Simulation summary

Formula	Symmetry	Functional	Result
monoclinic Ir8FeCr2	C2/m	DFT-r2SCAN	N_3d(E_F) of Cr in states/(eV·Cr atom) 0.76; N_3d(E_F) of Fe in states/(eV·Fe atom) 0.65; N_5d(E_F) of Ir in states/(eV·Ir atom) 0.70
V2MoPt8	C2/m	DFT-r2SCAN	N_3d(E_F) of V in states/(eV·V atom) 1.28; N_4d(E_F) of Mo in states/(eV·Mo atom) 0.96; N_5d(E_F) of Pt in states/(eV·Pt atom) 0.44